First-principles data

SrMnCuGe2(001) (No. 119) (a half-occupied layer of Sr termination above Ge) was studied in r²SCAN, where its change in distance of the outermost Sr atoms from the slab midplane on relaxation equals -0.30 Å.

Li2CoMnV2(BO3)4 (No. 3) was studied in r²SCAN, where its mass density equals 3.85 g/cc, its energy above the convex hull of competing phases equals 50 meV atom⁻¹ and its crystal binding energy relative to isolated atoms equals 6.00 eV atom⁻¹.